First-principles data

Compound  Space group  Theory  Result
Ti<sub>3</sub>CrAl<sub>2</sub>  #65  r2SCAN  stiffness coefficient c<sub>11</sub> 257 GPa; stiffness coefficient c<sub>12</sub> 48.2 GPa; stiffness coefficient c<sub>13</sub> 113 GPa; stiffness coefficient c<sub>22</sub> 265 GPa; stiffness coefficient c<sub>23</sub> 112 GPa; stiffness coefficient c<sub>33</sub> 184 GPa
Mo<sub>2</sub>NCl<sub>8</sub>  #13  r2SCAN+U+rVV10  stiffness coefficient c<sub>11</sub> 23.1 GPa; stiffness coefficient c<sub>12</sub> 5.7 GPa; stiffness coefficient c<sub>13</sub> 7.3 GPa; stiffness coefficient c<sub>22</sub> 21.5 GPa; stiffness coefficient c<sub>23</sub> 3.2 GPa; stiffness coefficient c<sub>33</sub> 28.7 GPa
Mg<sub>7</sub>Ni<sub>2</sub>In<sub>2</sub>  #71  r2SCAN  stiffness coefficient c<sub>44</sub> 41.4 GPa; stiffness coefficient c<sub>55</sub> 41.1 GPa; stiffness coefficient c<sub>66</sub> 28.7 GPa
C<sub>12</sub>H<sub>26</sub>Cl<sub>2</sub>N<sub>2</sub>O<sub>2</sub>  #2  r2SCAN+rVV10  stiffness coefficient c<sub>45</sub> -1.1 GPa; stiffness coefficient c<sub>46</sub> 0.8 GPa; stiffness coefficient c<sub>56</sub> 1.8 GPa